Calculations on a neutral Se-on-Nb antisite in NbNi2Te2Se (P-1) (36-atom cell, from the pure elements) with r²SCAN (remark: doubtful: it includes the strain energy of another functional's geometry) yield a ΔEf of 3.23 eV.